Simulation summary

When Mg₄InSn₅ [P4/mmm] is calculated with DFT-r2SCAN, the volume-normalised absorption cross-section of a small spherical particle in water over 400–700 nm is 8.3 μm²/μm³ and the volume-normalised absorption cross-section of a small spherical particle in water over 700–1350 nm is 1.6 μm²/μm³. We ran DFT-r2SCAN on NbPd₈ [I4/mmm] and found that its volume-normalised absorption cross-section of a small spherical particle in water over 400–700 nm is 9.6 μm²/μm³ and its volume-normalised absorption cross-section of a small spherical particle in water over 700–1350 nm is 3.6 μm²/μm³. When LiAgBr₃ [Cc] is calculated with r2SCAN+rVV10, the volume-normalised absorption cross-section of a small spherical particle in water over 400–700 nm is 20 μm²/μm³ and the volume-normalised absorption cross-section of a small spherical particle in water over 700–1350 nm is 17 μm²/μm³. When TiFeIr₂ [P4/mmm] is calculated with DFT-r2SCAN, the volume-normalised absorption cross-section of a small spherical particle in water over 400–700 nm is 6.9 μm²/μm³ and the volume-normalised absorption cross-section of a small spherical particle in water over 700–1350 nm is 3.8 μm²/μm³. We ran DFT-r2SCAN on SrPt₂Ga₂ [I4/mmm] and found that its volume-normalised absorption cross-section of a small spherical particle in water over 400–700 nm is 28 μm²/μm³ and its volume-normalised absorption cross-section of a small spherical particle in water over 700–1350 nm is 5.5 μm²/μm³. We ran DFT-r2SCAN on ZrMoSi [Pnma] and found that its volume-normalised absorption cross-section of a small spherical particle in water over 400–700 nm is 11 μm²/μm³ and its volume-normalised absorption cross-section of a small spherical particle in water over 700–1350 nm is 4.7 μm²/μm³. When SrCaPtAg [Amm2] is calculated with DFT-r2SCAN, the volume-normalised absorption cross-section of a small spherical particle in water over 400–700 nm is 23 μm²/μm³ and the volume-normalised absorption cross-section of a small spherical particle in water over 700–1350 nm is 9.0 μm²/μm³. We ran DFT-r2SCAN on Ca₃Cu₆Al₂ [Im3̄m] and found that its volume-normalised absorption cross-section of a small spherical particle in water over 400–700 nm is 28 μm²/μm³ and its volume-normalised absorption cross-section of a small spherical particle in water over 700–1350 nm is 5.0 μm²/μm³. We ran DFT-r2SCAN on TaCoRuIn [F-43m] and found that its volume-normalised absorption cross-section of a small spherical particle in water over 400–700 nm is 6.5 μm²/μm³ and its volume-normalised absorption cross-section of a small spherical particle in water over 700–1350 nm is 3.4 μm²/μm³. When Ba₂BiMgO₆ [Fm3̄m] is calculated with DFT-r2SCAN, the volume-normalised absorption cross-section of a small spherical particle in water over 400–700 nm is 2.8 μm²/μm³ and the volume-normalised absorption cross-section of a small spherical particle in water over 700–1350 nm is 11 μm²/μm³. When BaSrIrSi [R3m] is calculated with r2SCAN+rVV10, the volume-normalised absorption cross-section of a small spherical particle in water over 400–700 nm is 28 μm²/μm³ and the volume-normalised absorption cross-section of a small spherical particle in water over 700–1350 nm is 9.3 μm²/μm³. We ran DFT-r2SCAN on Hf2Ti [Pnma] and found that its volume-normalised absorption cross-section of a small spherical particle in water over 400–700 nm is 14 μm²/μm³ and its volume-normalised absorption cross-section of a small spherical particle in water over 700–1350 nm is 3.9 μm²/μm³. When Sc₄MgIr₃ [R3̄m] is calculated with DFT-r2SCAN, the volume-normalised absorption cross-section of a small spherical particle in water over 400–700 nm is 18 μm²/μm³ and the volume-normalised absorption cross-section of a small spherical particle in water over 700–1350 nm is 3.4 μm²/μm³. When La₄AgZn₃ [P4/mmm] is calculated with DFT-r2SCAN, the volume-normalised absorption cross-section of a small spherical particle in water over 400–700 nm is 22 μm²/μm³ and the volume-normalised absorption cross-section of a small spherical particle in water over 700–1350 nm is 5.3 μm²/μm³. We ran DFT-r2SCAN on Ba₂Pt₆CuSi [R3̄m] and found that its volume-normalised absorption cross-section of a small spherical particle in water over 400–700 nm is 15 μm²/μm³ and its volume-normalised absorption cross-section of a small spherical particle in water over 700–1350 nm is 4.2 μm²/μm³. When CrRh₄ [I4/m] is calculated with DFT-r2SCAN, the volume-normalised absorption cross-section of a small spherical particle in water over 400–700 nm is 7.0 μm²/μm³ and the volume-normalised absorption cross-section of a small spherical particle in water over 700–1350 nm is 2.2 μm²/μm³. We ran DFT-r2SCAN on PdPtZn6 [P4/mmm] and found that its volume-normalised absorption cross-section of a small spherical particle in water over 400–700 nm is 24 μm²/μm³ and its volume-normalised absorption cross-section of a small spherical particle in water over 700–1350 nm is 1.6 μm²/μm³. We ran DFT-r2SCAN on UOs₃ [Pm3̄m] and found that its volume-normalised absorption cross-section of a small spherical particle in water over 400–700 nm is 6.3 μm²/μm³ and its volume-normalised absorption cross-section of a small spherical particle in water over 700–1350 nm is 4.1 μm²/μm³. When PrCo₂As₂ [I4/mmm] is calculated with DFT-r2SCAN, the volume-normalised absorption cross-section of a small spherical particle in water over 400–700 nm is 18 μm²/μm³ and the volume-normalised absorption cross-section of a small spherical particle in water over 700–1350 nm is 6.7 μm²/μm³. We ran DFT-r2SCAN on Pd₄Cu₃Sn [P4/mmm] and found that its volume-normalised absorption cross-section of a small spherical particle in water over 400–700 nm is 23 μm²/μm³ and its volume-normalised absorption cross-section of a small spherical particle in water over 700–1350 nm is 4.7 μm²/μm³. We ran DFT-r2SCAN on HfV₄Mn₅ [P4/mmm] and found that its volume-normalised absorption cross-section of a small spherical particle in water over 400–700 nm is 11 μm²/μm³ and its volume-normalised absorption cross-section of a small spherical particle in water over 700–1350 nm is 6.0 μm²/μm³. We ran DFT-r2SCAN on CaMgGa2 [Pnma] and found that its volume-normalised absorption cross-section of a small spherical particle in water over 400–700 nm is 17 μm²/μm³ and its volume-normalised absorption cross-section of a small spherical particle in water over 700–1350 nm is 6.6 μm²/μm³. We ran DFT-r2SCAN on Ti2Ir2Cu2GaAl [P-4m2] and found that its volume-normalised absorption cross-section of a small spherical particle in water over 400–700 nm is 12 μm²/μm³ and its volume-normalised absorption cross-section of a small spherical particle in water over 700–1350 nm is 3.7 μm²/μm³. We ran r2SCAN+rVV10 on La₅SnBi₄ [I4/m] and found that its volume-normalised absorption cross-section of a small spherical particle in water over 400–700 nm is 13 μm²/μm³ and its volume-normalised absorption cross-section of a small spherical particle in water over 700–1350 nm is 8.2 μm²/μm³.